Calculated properties

Q: What does r2SCAN + spin-orbit coupling give for positive charge carriers (holes) in strontium tin telluride SrSn3Te4 (P4/mmm) (remark: The undoped crystal's own electrons and holes change the coefficient by 10 μV/K or more up to 10¹⁸ per cm³ at 600 K and up to 10¹⁹ at 900 K, and the second set's often at heavier doping and lower temperature too. Those values hang on the gap, and on giving electrons and holes the same relaxation time. r2SCAN usually makes a gap too narrow. HSE06 gives these bands a gap of 0.29 eV)?
A: The Seebeck coefficient S at T = 600 K and doping concentration 1e+18 cm⁻³ is 196 μV K⁻¹, the Seebeck coefficient S at T = 600 K and doping concentration 1e+19 cm⁻³ is 259 μV K⁻¹, the Seebeck coefficient S at T = 600 K and doping concentration 1e+20 cm⁻³ is 128 μV K⁻¹ and the Seebeck coefficient S at T = 600 K and doping concentration 1e+21 cm⁻³ is 57 μV K⁻¹.

Task: estimate the r2SCAN + spin-orbit coupling result for holes in LaF3 (P63/mmc).
Answer: Seebeck coefficient S at T = 600 K and doping concentration 1e+18 cm⁻³ 714 μV K⁻¹, Seebeck coefficient S at T = 600 K and doping concentration 1e+19 cm⁻³ 516 μV K⁻¹, Seebeck coefficient S at T = 600 K and doping concentration 1e+20 cm⁻³ 320 μV K⁻¹ and Seebeck coefficient S at T = 600 K and doping concentration 1e+21 cm⁻³ 144 μV K⁻¹